Computed values

Within WC, Sr4SnS5 (I4/mmm) is found to have a unit-cell volume of 528.3 Å³ and a number of formula units Z of 2. Within r²SCAN, Na2InO2F (Pmmn, No. 59) is found to have a unit-cell volume (12 atoms) of 146.8 Å³. Within r²SCAN, the zinc molybdenum oxide Zn2MoO5 (C2, No. 5) is found to have a unit-cell volume of 194.2 Å³ and a number of atoms in the cell of 16. chalcopyrite AgAlS2 (I-42d) was studied in r²SCAN, where its unit-cell volume equals 339.7 Å³ and its number of formula units Z equals 4. Within PBEsol, KNbO3 (Pm-3m) is found to have a unit-cell volume (Z = 1) of 63.33 Å³. Ge2ZrSnO6 (P4/mmm, No. 123) was studied in PBEsol, where its unit-cell volume (10 atoms) equals 133.0 Å³ and its volume per atom equals 13.30 Å³. the Nb-Ni compound NbNi (Pmma, No. 51) was studied in PET-OMat-S (machine-learned potential), where its unit-cell volume (Z = 2) equals 57.53 Å³ and its volume per atom equals 14.38 Å³. Within r2SCAN+SOC, ZrScRh10 (C2/m) is found to have a unit-cell volume (24 atoms) of 351.0 Å³. the W-Mn compound WMn (Cmmm, No. 65) was studied in vdW-DF-cx, where its unit-cell volume equals 53.67 Å³ and its number of formula units Z equals 2. PdGaS3 (Pbam) was studied in r2SCAN+rVV10, where its unit-cell volume equals 417.0 Å³ and its number of atoms in the cell equals 20. Within r²SCAN, Ba2CuPdO4 (P21/m) is found to have a unit-cell volume of 270.7 Å³ and a number of formula units Z of 2. KNa4F5 (R-3m) was studied in PET-MAD-S 1.6 (machine-learned potential), where its unit-cell volume (hexagonal axes) equals 400.6 Å³ and its number of formula units Z equals 3. SiOS (I41/a, No. 88) was studied in r²SCAN, where its unit-cell volume equals 906.7 Å³ and its number of formula units Z equals 16. Lu2O2Se (lutetium oxyselenide) (P-3m1, No. 164) was studied in r2SCAN+rVV10, where its unit-cell volume equals 80.12 Å³ and its number of formula units Z equals 1. PtGe2 (Pnnm) was studied in r²SCAN, where its unit-cell volume equals 106.2 Å³, its number of atoms in the cell equals 6 and its volume per atom equals 17.70 Å³. the Na-Mg-Pd-Hg compound Na3MgPd2Hg4 (P4/mbm, No. 127) was studied in PBEsol, where its unit-cell volume (20 atoms) equals 425.4 Å³. Within PET-OMAD-S (machine-learned potential), the gallium aluminum antimonide GaAl5Sb6 (C222, No. 21) is found to have a unit-cell volume of 697.0 Å³, a number of atoms in the cell of 24 and a volume per atom of 29.04 Å³. Within PET-OMat-S+D3(BJ) (machine-learned potential), Al3Ga3N2P3As (Cm, No. 8) is found to have a unit-cell volume (24 atoms) of 407.0 Å³ and a volume per atom of 16.96 Å³. the Ti-W compound TiW4 (R-3m, No. 166) was studied in HSE06, where its unit-cell volume (hexagonal axes, Z = 3) equals 236.2 Å³. CaInAlCl2F4 (C2, No. 5) was studied in LDA, where its unit-cell volume equals 337.3 Å³ and its number of atoms in the cell equals 18. Within HSE06+D3(BJ), Ge2Sn3S7Se3 (P3m1, No. 156) is found to have a unit-cell volume (15 atoms) of 320.6 Å³ and a volume per atom of 21.37 Å³. Within r2SCAN+rVV10, KLiBe2F6 (C2/c) is found to have a unit-cell volume of 433.2 Å³ and a number of atoms in the cell of 40. KLiMn2Si4O12 (C2) was studied in r2SCAN+U, where its unit-cell volume equals 476.0 Å³ and its number of formula units Z equals 2. Within r²SCAN, the gold gallium zirconium oxide AuGaZrO4 (P2/c, No. 13) is found to have a unit-cell volume of 541.8 Å³, a number of formula units Z of 6 and a volume per atom of 12.90 Å³. Within PBEsol, the La-Zn compound LaZn (Pm-3m, No. 221) is found to have a unit-cell volume of 50.16 Å³ and a number of formula units Z of 1. the copper aluminum gallium sulfide Cu2AlGaS4 (I-4, No. 82) was studied in PBEsol, where its unit-cell volume (16 atoms) equals 290.9 Å³. Within r²SCAN, Zr4C2PS (P-6m2, No. 187) is found to have a unit-cell volume (Z = 1) of 125.4 Å³. Within PBEsol, the lanthanum aluminum arsenide LaAl2As2 (P-3m1, No. 164) is found to have a unit-cell volume of 110.2 Å³ and a number of atoms in the cell of 5. Within r²SCAN, the Co-Ni-Pt compound Co3NiPt4 (P1, No. 1) is found to have a unit-cell volume (Z = 1) of 106.2 Å³ and a volume per atom of 13.27 Å³. MoP (molybdenum phosphide) (I41md, No. 109) was studied in PBEsol, where its unit-cell volume (8 atoms) equals 113.5 Å³. the Hf-Ti-Ga compound Hf3Ti2Ga3 (P63/mcm, No. 193) was studied in PBEsol, where its unit-cell volume equals 282.7 Å³ and its number of formula units Z equals 2. CsAlO2 (cesium aluminate) (Fd-3m, No. 227) was studied in RPBE, where its unit-cell volume (Z = 8) equals 571.6 Å³ and its volume per atom equals 17.86 Å³.